Calculated properties

Task: estimate the r2SCAN meta-GGA result for Ce3Si2S8I (space group C2/c, #15).
Answer: E above hull 0.0 meV/atom, cohesive energy per atom 5.01 eV per atom, density ρ 4.16 g/cm3 and spin-orbit-corrected formation energy per atom -1.705 eV per atom
In experiments on it, the density is 4.201 g/cm³ (monoclinic, calculated from X-ray cell).

Q: What does r2SCAN meta-GGA give for Ga3Cr (space group P42/mnm, #136)?
A: The E above hull is 83 meV/atom, the cohesive energy per atom is 3.03 eV per atom and the density ρ is 6.50 g/cm3.

Q: What does r²SCAN+rVV10 give for Eu4OCl6 (space group P63mc)?
A: The E above hull is 0.0 meV/atom, the cohesive energy per atom is 4.77 eV per atom and the density ρ is 5.20 g/cm3.

Q: What does r2SCAN meta-GGA give for TlCdO(PO4) (space group C2/c)?
A: The E above hull is 43 meV/atom, the cohesive energy per atom is 4.26 eV per atom, the density ρ is 6.74 g/cm3 and the spin-orbit-corrected formation energy per atom is -1.655 eV per atom.